First-principles data

amorphous GeSiTeS (atomic ratio Ge:Si:Te:S = 12:26:9:53) by r2SCAN with HSE06's shift (remark: a learned potential made the glass) => refractive index at 1550 nm 2.194
amorphous GeSbTe (atomic ratio Ge:Sb:Te = 34:30:36) by r2SCAN with HSE06's shift (remark: a learned potential made the glass) => refractive index at 1550 nm 5.262
amorphous GeSbTe (atomic ratio Ge:Sb:Te = 15:17:68) by r2SCAN with HSE06's shift (remark: a learned potential made the glass) => refractive index at 1550 nm 4.780
amorphous InSbTe (atomic ratio In:Sb:Te = 12:48:40) by r2SCAN with HSE06's shift (remark: a learned potential made the glass) => refractive index at 1550 nm 5.515
amorphous In<sub>2</sub>Ge<sub>5</sub>S<sub>3</sub> by r2SCAN with HSE06's shift (remark: a learned potential made the glass) => refractive index at 1550 nm 4.305